Simulation summary

trigonal La3Co2ScO9 (space group P-3m1)
functional: r2SCAN+U
unit cell volume (Z = 1): 173.7 Å³
volume per atom: 11.58 Å³

Li2BaGeS4 (space group I-42m)
functional: r²SCAN
conventional cell volume (16 atoms): 361.8 Å³